DFT results

rhombohedral Ca3Fe2O6 in R-3c, #167
functional: HSE06 hybrid DFT
remark: another spin order may be lower
total magnetic moment: 6.00 μB/formula unit

Cs2NaNiF6 in Fm-3m
functional: DFT (PBE)
remark: another spin order may be lower
total magnetic moment: 1.0 μB/formula unit

rhombohedral LiYO2 in R-3m, #166
functional: HSE06 hybrid DFT
total magnetic moment: 0.00 μB per formula unit

orthorhombic Nd2PtO4 in Fmmm, #69
functional: r2SCAN meta-GGA
magnetic moment per formula unit: 0.02 μB

monoclinic trilithium niobate (Li3NbO4) in C2, #5
functional: HSE06 hybrid DFT
total magnetic moment per formula unit: 0.00 Bohr magnetons

rhombohedral Al7Ge9Te8 in R3m, #160
functional: optB86b-vdW
magnetic moment per formula unit: 0.00 μB

tetragonal YAu2O4 in I41/a, #88
functional: DFT (PBEsol)
magnetic moment per formula unit: 0.00 μB

tetragonal HgMn6Se7 in I-4m2, #119
functional: r2SCAN meta-GGA
remark: another spin order may be lower
total magnetic moment per formula unit: 30.00 μB

Th5Pt4Cd in P4/m
functional: r2SCAN meta-GGA
net moment per formula unit: 0.00 μB

KTaS3 in Pna21
functional: r2SCAN+rVV10
total magnetic moment: 0.00 μB/formula unit

monoclinic K2H(NH2) in Cm, #8
functional: HSE06+D3
total magnetic moment: 0.00 μB per formula unit

hexagonal ErRh3Si2 in P63/mmc, #194
functional: r2SCAN meta-GGA
remark: 4f moments left out
magnetic moment per formula unit: 0.00 μB

tetragonal uranium tetraboride (UB4) in P4/mbm, #127
functional: PBE+D3
remark: in its own antiferromagnetic order
total magnetic moment: 0.00 μB/formula unit

cubic Zr6PtCd in F4132, #210
functional: r2SCAN meta-GGA
total spin moment: 0.00 μB/formula unit

monoclinic W2O5Cl2 in C2/m, #12
functional: optB86b-vdW
net magnetic moment: 0.00 μB per formula unit

monoclinic Na3InV2O8 in C2/m, #12
functional: r2SCAN meta-GGA
net moment: 0.00 μB/formula unit

hexagonal Sc3AlO2 in P63/mmc, #194
functional: DFT (PBEsol)
total spin moment: 0.00 μB/formula unit

cubic PdCu7 in Fm-3m, #225
functional: DFT (PBE)
net magnetic moment: 0.00 μB per formula unit

Sc2B3C2 in Cmmm
functional: r2SCAN meta-GGA
magnetic moment: 0.00 μB/formula unit

tetragonal La2ScGe2 in P4/mbm, #127
functional: r2SCAN meta-GGA
magnetic moment: 0.56 μB per formula unit

monoclinic TlAs in C2/m, #12
functional: r2SCAN+rVV10
total magnetic moment per formula unit: 0.00 Bohr magnetons

cubic Pb2FeCoO6 in Fm-3m, #225
functional: r2SCAN meta-GGA
remark: another spin order may be lower
total magnetic moment: 6.00 μB per formula unit

monoclinic Ni4VW3O16 in P2, #3
functional: r2SCAN meta-GGA
magnetic moment: 7.06 μB per formula unit

PbFCl-type NdSF
functional: HSE12s
remark: other calculations of this phase find no net moment
net moment: 3.0 μB/formula unit